First-principles data

BEEF-vdW gives a Ca_{In} center in IGZO (InGaZnO4) [R3m, No. 160] (site fraction 1/4) (remark: doubtful: it includes the strain energy of another functional's geometry) a substitution energy of -1.2 eV.
DFT-r2SCAN gives a Te_{P} center (site 4 of 4) in B3P2Sb [P3m1, No. 156] (site fraction 1/16) a substitution energy of 3.0 eV.
DFT-HSE06 gives Fe substituting for Ga in SC16 GaAs [Pa-3] (1 in 16) (remark: doubtful: it includes the strain energy of another functional's geometry) a substitution energy of 1.0 eV.
MS0 predicts that Fe substituting for Co (next to 2 Cu and 6 Sn) in Co2AuCu3Sn6 [P312] (1 in 6) (remark: doubtful: it includes the strain energy of another functional's geometry) has a substitution energy of 0.3 eV.
DFT-r2SCAN predicts that Ir substituting for Al (11-fold site) in Pt2Al3 [P-3m1] (1 in 27) has a substitution energy of 2.9 eV.
vdW-DF2 gives Pb substituting for Al (next to 12 Ag) in Ag7Al3 [P-1] (1 in 9) (remark: doubtful: it includes the strain energy of another functional's geometry) a substitution energy of 0.7 eV.
r2SCAN+rVV10 predicts that a Ni_{Ir} center in A15 Nb3Ir (site fraction 1/8) has a substitution energy of 1.8 eV.
DFT-HSE06 predicts that a Cr_{In} center in Pd3In [Pm-3m, No. 221] (site fraction 1/8) (remark: doubtful) has a substitution energy of 1.5 eV.